Calculated properties

Q: What does SOGGA give for Cs2K2ZnP2 (R-3m, rhombohedral)?
A: The cell volume V (hexagonal axes) is 772.3 Å³ and the number of formula units Z is 3.

Q: What does r2SCAN+U give for MgFeP2O7 (P-1, triclinic)?
A: The cell volume V is 254.1 Å³, the number of formula units Z is 2 and the volume per atom is 11.55 Å³.